Computed values

Cu2ZnGeSe2STe (P1) / HSE06 (remark: doubtful: it includes the strain energy of another functional's geometry) / mixing energy relative to Cu2ZnGeS3Te and Cu2ZnGeSe3Te in the Cm structure: 3.723 meV atom⁻¹